First-principles data

Calculations on tetragonal Ir9CoNb2 in P4/mmm, #123 with r²SCAN yield a B0 of 327 GPa.
With r²SCAN, we obtain for monoclinic In3AgSr2 in Cm, #8 a B0 of 42 GPa.
Calculations on Pb4Lu2O7 in P-42m with r²SCAN yield a B0 of 34 GPa.
Calculations on tetragonal GaAuPt2 in P4/mmm, #123 with r²SCAN yield a B0 of 207 GPa.
With r2SCAN+U, we obtain for trigonal CrAlAsO6 in P-31c, #163 a B0 of 219 GPa.
With r²SCAN, we obtain for monoclinic CoY2Si2 in C2/m, #12 a B0 of 99 GPa.
Calculations on monoclinic Al2Ga4P3As3 in Pm, #6 with GFN1-xTB (tight binding) yield a B0 of 62 GPa.
With r²SCAN, we obtain for tetragonal Ta2ZnO6 in P42/mnm, #136 a B0 of 207 GPa.
With r²SCAN, we obtain for orthorhombic PdZrAs in Pmmn, #59 a B0 of 156 GPa.
Calculations on trigonal Al2Au2MgLa in P-3m1, #164 with r²SCAN yield a B0 of 89 GPa.
Calculations on NaInPo2 in R-3m with r²SCAN yield a B0 of 28 GPa.
Calculations on hexagonal IrCaAs in P-6m2, #187 with PBEsol yield a B0 of 94 GPa.